* Y3CuIn3Ge2 in P-62m: DFT-r2SCAN volume-specific absorption cross-section σ_abs/V of a small sphere in H₂O (400–700 nm) 12 μm²/μm³, volume-specific absorption cross-section σ_abs/V of a small sphere in H₂O (700–1350 nm) 4.3 μm²/μm³
* Zr3Te4S2 in P3m1: r2SCAN+rVV10 volume-specific absorption cross-section σ_abs/V of a small sphere in H₂O (400–700 nm) 17 μm²/μm³, volume-specific absorption cross-section σ_abs/V of a small sphere in H₂O (700–1350 nm) 3.9 μm²/μm³